DFT results

crystal; symmetry; method; result
CuBiS2; R-3m; SCAN+rVV10; "conventional cell volume (hexagonal axes) 319.9 Å³; number of atoms in the cell 12"
CaZr2Pt3; P4/mmm; optB88-vdW; "conventional cell volume 121.2 Å³; number of atoms in the cell 6; volume per atom 20.20 Å³"
TiCu2Al; P4mm; PET-OMat-S (machine-learned potential); "conventional cell volume 55.47 Å³; number of formula units Z 1"
Pd3Ag; Pm-3m; EAM (force field); "conventional cell volume (Z = 1) 60.68 Å³; volume per atom 15.17 Å³"
RbCrF4; P4/mbm; r2SCAN+U; "conventional cell volume 179.0 Å³; number of formula units Z 2"
NaCaSb; F-43m; DFT-PBEsol; "conventional cell volume 390.4 Å³; number of atoms in the cell 12"
Ba3Cr2O8 (barium chromate(V)); R-3m; DFT-HSE06; "conventional cell volume (hexagonal axes) 612.7 Å³; number of atoms in the cell 39"
ScGa3Al2As6; P3m1; DFT-PBEsol; "conventional cell volume (Z = 1) 282.4 Å³; volume per atom 23.53 Å³"
Y4Ge2BrCl3; R3m; HSEsol; "conventional cell volume (hexagonal axes) 834.9 Å³; number of atoms in the cell 30"
HfMnAg; I4mm; DFT-PBEsol; "conventional cell volume (6 atoms) 100.2 Å³; volume per atom 16.70 Å³"
SiC (carborundum); P6_3/mmc; SevenNet-l3i5 (machine-learned potential); conventional cell volume (4 atoms) 34.17 Å³
Fe2Ni3Ag3; P4mm; DFT-PBE; "conventional cell volume (Z = 1) 111.2 Å³; volume per atom 13.90 Å³"
CuAl2-type iron distannide; -; DFT-r2SCAN; conventional cell volume (Z = 4) 230.6 Å³
Zr3Mg; Pmmm; DFT-HSE06; "conventional cell volume (4 atoms) 92.10 Å³; volume per atom 23.03 Å³"
ScTaPd6; P4/mmm; DFT-r2SCAN; "conventional cell volume 123.8 Å³; number of formula units Z 1; volume per atom 15.48 Å³"
CaLaGaSn; Amm2; DFT-HSE06; "conventional cell volume 236.1 Å³; number of formula units Z 2"
ThPSe; I4/mmm; r2SCAN+rVV10; "conventional cell volume 276.7 Å³; number of formula units Z 4; volume per atom 23.06 Å³"
Cd4STe3; P3m1; vdW-DF-cx; "conventional cell volume 254.0 Å³; number of formula units Z 1"
Sc (scandium); Fm-3m; DFT-r2SCAN; conventional cell volume (4 atoms) 100.8 Å³
SnGeSi2O8; P1; PET-OMat-S (machine-learned potential); "conventional cell volume 206.8 Å³; number of formula units Z 1; volume per atom 17.23 Å³"
Cd3Te2S; P3m1; r2SCAN+rVV10; conventional cell volume (6 atoms) 187.4 Å³
1T'-molybdenum(IV) telluride; -; PBE+D3(BJ); conventional cell volume (Z = 4) 290.8 Å³
InAlN2; P3m1; DFT-r2SCAN; conventional cell volume (4 atoms) 51.74 Å³
Ni4Cu5Sn3; P3m1; DFT-r2SCAN; conventional cell volume (12 atoms) 159.6 Å³